Crystal  Symmetry  System  Method  Result
CsUO3Cl  P21/m, monoclinic  temp. 300 K  r2SCAN  κ-weighted median phonon group velocity for transport along the most conductive direction 1.6 km/s; median lifetime of heat-carrying phonons along the direction of highest thermal conductivity 1.6 ps
Ti3W(PO4)6  R3, rhombohedral  temp. 300 K  r2SCAN  median speed of heat-carrying phonons 1.8 km/s
ferroelectric KDP (monobasic potassium phosphate)  -  temp. 300 K  r2SCAN  median speed of heat-carrying phonons 2.6 km/s
Ba2Ca2As2O  I4/mmm, tetragonal  temp. 300 K  r2SCAN+rVV10  κ-weighted median phonon group velocity for transport along the most conductive direction 2.0 km/s; median lifetime of heat-carrying phonons along the direction of highest thermal conductivity 11 ps